DFT results

formula	space group	functional	result
Ga2ZnRuSr	P4/mmm	r²SCAN	interband ε2 (0.5 eV) 0.71; interband ε2 (0.75 eV) 0.72; interband ε2 (1 eV) 1.2; interband ε2 (1.25 eV) 2.9; interband ε2 (1.5 eV) 5.1; interband ε2 (2 eV) 8.9
SnY6Te2Se3	C2/m	r²SCAN+rVV10	interband ε2 (3 eV) 6.9; interband ε2 (5 eV) 7.6
Ba2RuCuN	P4/mmm	r²SCAN+rVV10	interband ε2 (0.5 eV) 1.1; interband ε2 (0.75 eV) 9.5; interband ε2 (1 eV) 17; interband ε2 (1.25 eV) 20; interband ε2 (1.5 eV) 22; interband ε2 (2 eV) 11
InCuSc2	Fm-3m	r²SCAN	interband ε2 (0.5 eV) 86; interband ε2 (0.75 eV) 19; interband ε2 (1 eV) 13; interband ε2 (1.25 eV) 18; interband ε2 (1.5 eV) 17; interband ε2 (2 eV) 16
La2Pt6Ge	C2/m	r²SCAN	interband ε2 (3 eV) 13; interband ε2 (5 eV) 8.9
CsCl-type AgYb	-	r²SCAN	interband ε2 (3 eV) 4.6; interband ε2 (5 eV) 3.6
GaInPd4La2	P-3m1	r²SCAN	interband ε2 (0.5 eV) 74; interband ε2 (0.75 eV) 37; interband ε2 (1 eV) 20; interband ε2 (1.25 eV) 13; interband ε2 (1.5 eV) 11; interband ε2 (2 eV) 7.5
Rh2Mg5	P63/mmc	r²SCAN	interband ε2 (0.5 eV) 92; interband ε2 (0.75 eV) 56; interband ε2 (1 eV) 48; interband ε2 (1.25 eV) 27; interband ε2 (1.5 eV) 18; interband ε2 (2 eV) 16
Al7Ag5	Pm	r²SCAN	interband ε2 (3 eV) 12; interband ε2 (5 eV) 2.9
InMg8	I4/mmm	r²SCAN	interband ε2 (0.5 eV) 183; interband ε2 (0.75 eV) 80; interband ε2 (1 eV) 48; interband ε2 (1.25 eV) 45; interband ε2 (1.5 eV) 32; interband ε2 (2 eV) 11
In2IrRh	Pmmm	r²SCAN	interband ε2 (0.5 eV) 29; interband ε2 (0.75 eV) 18; interband ε2 (1 eV) 17; interband ε2 (1.25 eV) 16; interband ε2 (1.5 eV) 16; interband ε2 (2 eV) 14
Ti3Ru4Si	R-3m	r²SCAN	interband ε2 (0.5 eV) 0.62; interband ε2 (0.75 eV) 0.22; interband ε2 (1 eV) 4.8; interband ε2 (1.25 eV) 14; interband ε2 (1.5 eV) 25; interband ε2 (2 eV) 40